Ba6Y2W3O18 (R-3m)
functional: r²SCAN
conduction-band effective mass parallel to the ab plane: 1.2 m₀

PbCrF$_{6}$ (R$\bar{3}$m)
functional: MACE-MPA-0 (machine-learned potential)
remark: without LO-TO splitting
highest phonon wavenumber at q = 0 (without LO–TO splitting): 556 1/cm

Mo$_{2}$RuAl$_{4}$B$_{2}$ (I$\bar{4}$m2)
functional: phonons alone in r²SCAN, at 300 K
electron mean free path λ at 300 K (r2SCAN, with any SOC correction): 10.4 nm
ρ$_{ph}$(300 K) from r2SCAN with any SOC correction: 33.46 μΩ·cm

InAlTe$_{3}$ (Cc), tellurium self-interstitial, in the growth regime where the defect forms most readily
functional: r²SCAN+rVV10 with HSE06 band edges
midgap formation energy: 1.26 eV

Sr$_{5}$V$_{3}$O$_{12}$(O$_{2}$) (P6$_{3}$/m), T/K = 300
functional: r²SCAN
median mean free path of heat-carrying phonons: 4.9 nm
thermal-conductivity-weighted median phonon group velocity: 2.7 km s⁻¹
median τ of heat-carrying phonons: 2.1 ps

Bi$_{2}$MgRhO$_{6}$ (P2$_{1}$/c)
functional: r²SCAN
bulk modulus B: 109 GPa

Pb3TeO4I2 (Amm2)
functional: r²SCAN shifted to the HSE06 gap + SOC
calculated energy difference ΔE (absorption onset minus band gap): 0.29 eV
photon energy hν at the 10 per micron onset of direct absorption: 3.20 eV
α$_{dir}$(589 nm): 0.00 per μm
ideal solar cell efficiency for a 0.5 μm thick absorber with direct absorption only: 11.6 %

Y$_{2}$Ni$_{2}$Au(010) surface (Cmmm), outermost layer a half-occupied layer of Au, subsurface Y
functional: r²SCAN
half the trace of the surface stress tensor (tensile positive): 0.2 N/m

CCdTS (Pmn2$_{1}$), cadmium antisite on the copper site
functional: HSE06
(0/+1) charge transition level above the VBM: 1.12 eV
(0/+1) charge transition level below the CBM: 0.01 eV

Co$_{7}$Al$_{12}$ (P$\bar{1}$)
functional: r²SCAN
maximum local spin magnetic moment μ$_{spin}$ within a sphere: 1.11 Bohr magnetons

amorphous B38N38H24 at 3.210 g/cm³
functional: r²SCAN+rVV10
remark: a learned potential made the glass; the glass is under strong stress; this method failed its lab check; its conductivities tend to be low
κ$_{AF}$ at 600 K: 3.49 W/mK

HfPt$_{4}$S$_{4}$Se$_{6}$ (C2/m)
functional: rVV10
density of electronic states g(E) within roughly 0.4 eV on either side of the Fermi level: 0.161 states/eV per atom